DFT results

r2SCAN predicts that GeP7 [P2_1/c] has an electron mass (at 5° from a) of 0.64 m_e, an electron mass (along b) of 0.66 m_e and an electron mass (at 5° from the normal to the ab plane) of 1.0 m_e.
r2SCAN predicts that Fe5CoPd4 [Cmmm] has a magnetic moment of 1.8 μB/atom.
r2SCAN predicts that Ba3Pd4Ge4 [Immm] has a mean Bader basin volume (Ba) of 26.1 Å³, a mean Bader basin volume (Pd) of 23.7 Å³ and a mean Bader basin volume (Ge) of 22.5 Å³.
r2SCAN gives CsRuInH6 [P312] a bulk modulus of 40 GPa.
r2SCAN gives trirutile MgTa2O6 a mean linear thermal expansion (1000 K) of 8.7 ppm/K and a mean linear thermal expansion (1300 K) of 8.8 ppm/K.
r²SCAN+rVV10 predicts that cubic ZnS(100) covered by tetragonal BiOF(001) has a work of separation of 0.675 J/m², a shortest distance across of 2.24 Å and an interface dipole of -1.03 eV.
r2SCAN gives Ta2Nb3WC6 [P3m1] a density of states within about 0.4 eV of the Fermi level of 0.364 states/eV per atom.
r2SCAN predicts that CaMg2Cu2Ge2 [R-3m] has an elastic constant (C11) of 166 GPa, an elastic constant (C12) of 41.7 GPa, an elastic constant (C13) of 25.4 GPa, an elastic constant (C33) of 97.8 GPa, an elastic constant (C44) of 36.2 GPa and an elastic constant (C14) of 8.0 GPa.
PBE0 gives Ga on Si's site next to Mg on Si's site in alpha-quartz SiO2 [P3221] (remark: Ga_Si–Mg_Si(-3) may not be converged) a transition level above valence band (-2/-3) of 5.36 eV.
r²SCAN+U gives Ac2MnInO6 [C2/m] a sizes of spin moments (with spin-orbit coupling, Mn) of 3.35 μB and a net spin moment (with spin-orbit coupling) of 4.00 μB per formula unit.
r²SCAN with HSE06 band edges gives a fluorine dopant on a sulfur site (F_S) in Zn4P6N12S [I-43m] (equilibrated with the crystal's decomposition phases) (remark: further charges may be stable) a formation energy with Fermi level in mid gap of 1.99 eV.
r²SCAN with HSE06 band edges gives a bromine dopant on a tellurium site (Br_Te) in arsenopyrite-type RuSbTe (in the growth regime where the defect forms most readily) a formation energy with Fermi level at valence band top (charge +1) of 0.78 eV.
r2SCAN predicts that Pd4Au4Sn [I4/mmm] has a unscreened plasma energy of free electrons of 5.61 eV, a least unscreened plasma energy over polarisations of 4.70 eV, a plasmonic quality −ε1/ε2 at 633 nm of 0.39, a sunlight absorbed by an opaque piece of 35 %, a daylight through a 10 nm film of 28 % and a width of hyperbolic range of 0.00 eV.
mBEEF gives ordered Ba3Si0.5Ge0.5O [I-42m] (ε_[110] = -1.5%, uniaxial) a volume of 31 Å³/atom.
r2SCAN gives Ti4Fe5Ga [P4/mmm] a shear modulus of 113 GPa, a Young's modulus of 278 GPa, a Poisson ratio of 0.24, a density of 7.17 g/cm³, a hydrostatic bulk modulus of 176 GPa and a universal anisotropy index of 0.20.
r²SCAN+U gives CaFe3O5 [Cmcm] a hole mass (along a) of 5.6 m_e and a hole mass (along b) of 8.9 m_e.
HSE06 with spin–orbit coupling gives holes in LaGaO3 [Pm-3m] a Seebeck coefficient at 600 K (doping 1e+18 per cm³) of 906 μV/K, a Seebeck coefficient at 600 K (doping 1e+19 per cm³) of 708 μV/K, a Seebeck coefficient at 600 K (doping 1e+20 per cm³) of 509 μV/K and a Seebeck coefficient at 600 K (doping 1e+21 per cm³) of 312 μV/K.
r²SCAN+U and HSE06 gives SrMn2(PO4)2 [P-1] a static dielectric constant of 9.
r2SCAN gives CrSb2 [Pnnm] a spin moment of Cr of 3.10 μB. In experiments on it, the ordered moment is 1.94 μB (marcasite/loellingite type, for Cr, 4 K, neutron diffraction).
r2SCAN predicts that Sc5Pd2Au [I4/mcm] has a states at the Fermi level of 0.82 per eV per atom.
HSE06 predicts that PbPtO4 [C2/m] has a calculated least direct gap of 2.53 eV, a calculated band gap with spin-orbit coupling of 2.13 eV and a calculated least direct gap with spin-orbit coupling of 2.50 eV.
r2SCAN predicts that Cs2PbPdF6 [Fm-3m] has an energy above hull of 20 meV/atom, a cohesive energy of 3.77 eV/atom, a density of 5.92 g/cm³ and a formation energy with spin-orbit coupling of -2.381 eV/atom.
PBEsol gives ScZnGa5 [P4/mmm] a volume of 17 Å³/atom.
r2SCAN predicts that HfZr2NiIr2Ga3 [Amm2] has a states at the Fermi level of 0.36 per eV per atom.
r²SCAN+rVV10 predicts that a dilute Mn solute in MoTe2 [P2_1/m] (remark: it replaces Mo) has a heat of solution at saturation of 0.75 eV, a change of volume of 0.5 Å³ per solute atom and a solute moment of 2.9 μB.
r2SCAN gives ZrSnO4 [Cmmm] (1 + 1 superlattice) a highest zone-centre vibration of the computed cell of 764.9 cm⁻¹.
r2SCAN predicts that Zr3Fe2Si3 [Cmcm] has a bulk modulus of 147 GPa.
SCAN predicts that RuSi2 [Fm-3m] has a volume of 15 Å³/atom.
r²SCANh gives spinel LiTi2O4 [Fd-3m] a Debye temperature of 626 K. Experimentally, it has a Debye temperature of 685 K (spinel, 10 K, calorimetric, specific heat T^3 term).
r²SCAN+rVV10 gives amorphous C83H17 at 1.867 g/cm³ (remark: a learned potential made the glass; this method failed its lab check; its conductivities tend to be low) a Allen-Feldman thermal conductivity (100 K) of 0.373 W/(m K), a Allen-Feldman thermal conductivity (150 K) of 0.633 W/(m K), a Allen-Feldman thermal conductivity (200 K) of 0.882 W/(m K), a Allen-Feldman thermal conductivity (250 K) of 1.10 W/(m K), a Allen-Feldman thermal conductivity (400 K) of 1.59 W/(m K) and a Allen-Feldman thermal conductivity (500 K) of 1.78 W/(m K).
r²SCAN+rVV10 gives tetragonal TiAl(101) covered by trigonal NiTe2(0001) a work of separation of 1.74 J/m², a shortest distance across of 2.66 Å and a contact potential of 0.27 eV.
HSE06 predicts that NiV2O6 [P-31m] has a calculated least direct gap of 2.63 eV.